First-principles data

r2SCAN run on Mg3TiNi2 [Fd-3m, #227] finished: magnetic moment = 0.00 μB/formula unit
r²SCAN+U run on Sr3YCrTc3O12 [P1] finished: magnetic moment = 0.00 μB/formula unit
r2SCAN run on Sc13Ga2 [P-1, #2] finished: magnetic moment = 0.74 μB/formula unit
PBE run on Tl2RaF4 [I4/mmm] finished: magnetic moment = 0.00 μB/formula unit
PBEsol run on Co3CuNi4 [P4/mmm, #123] finished: magnetic moment = 7.26 μB/formula unit
vdW-DF-cx run on PbSnS2 [Pmn2_1, #31] finished: magnetic moment = 0.00 μB/formula unit
r²SCAN+U+rVV10 run on KCrBrCl2 [P4/mmm] finished: magnetic moment = 4.0 μB/formula unit
PBEsol run on Ca2Rh6B [Fm-3m, #225] finished: magnetic moment = 0.00 μB/formula unit
r2SCAN run on Be2Ge2SbAs3 [C2, #5] finished: magnetic moment = 0.00 μB/formula unit
r2SCAN run on La2CoNi3Sb4 [P-4m2] finished: magnetic moment = 0.00 μB/formula unit
r2SCAN run on V3Fe4Cu [Cmmm, #65] (remark: the magnetic order is undecided) finished: magnetic moment = 1.23 μB/formula unit
HSE06 run on NaTmSe2 [R-3m, #166] (remark: another spin order may be lower) finished: magnetic moment = 2.00 μB/formula unit